Computed values

Q: What does Boltzmann equation in r²SCAN, with As's mass set to 31 give for BaNb$_{2}$O$_{3}$(AsO$_{4}$)$_{2}$ (R$\bar{3}$c, No. 167) (temperature: 300, mass of: As, mass: 31.0)?
A: The coherence fraction κ$_{C}$/(κ$_{P}$ + κ$_{C}$) at 300 K from r2SCAN BTE calculations with one element's mass modified is 45.80 %, the relative weight of four-phonon processes in the scattering of heat-conducting phonons at 300 K after changing the mass of one atomic species (r2SCAN Boltzmann transport) is 22.4 %, the phonon mean free path at 50% cumulative lattice thermal conductivity at 300 K (BTE, r2SCAN, one element's mass changed) is 1.6 nm, the r2SCAN phonon thermal conductivity in the a direction at 300 K from Boltzmann transport theory with one element's mass artificially altered is 1.31 W m-1 K-1, the κ$_{l}$,b (300 K, BTE, r2SCAN, mass substitution on one element) is 1.31 W m-1 K-1 and the κ$_{L}$ along c at 300 K (r2SCAN BTE, mass of one atomic species changed) is 1.07 W m-1 K-1.